Simulation summary

V$_\text{Bi}$ in BiSe$_2$ (No. 12) (in the growth limit that most favours this defect) was studied in r²SCAN+rVV10 with HSE06 band edges, where its defect formation enthalpy with the Fermi energy at midgap equals 0.73 eV.
Within r²SCAN+U, Mn$_2$O$_3$F (No. 38) is found to have a number of 3d electrons per manganese atom in filled states of 4.8, a centroid of the occupied Mn 3d PDOS (E$_F$ = 0) of -4.54 eV, a number of 2p electrons per oxygen atom in filled states of 5.0, a centroid of the occupied O 2p PDOS (E$_F$ = 0) of -3.75 eV, a number of 2p electrons per fluorine atom in filled states of 5.6 and a centroid of the occupied F 2p PDOS (E$_F$ = 0) of -5.76 eV.
Within HSE06 hybrid DFT, CsPb2I5 (Cmmm) is found to have a computed band gap of 2.14 eV.
CaMg$_2$NAs (No. 123) was studied in PET-OMAD-S (machine-learned potential), where its G$_{VRH}$ equals 62.79 GPa, its polycrystalline Young's modulus (Hill) equals 150.1 GPa, its second-order elastic constant C$_{11}$ equals 161.0 GPa, its second-order elastic constant C$_{12}$ equals 65.30 GPa, its second-order elastic constant C$_{13}$ equals 29.76 GPa and its second-order elastic constant C$_{33}$ equals 167.7 GPa.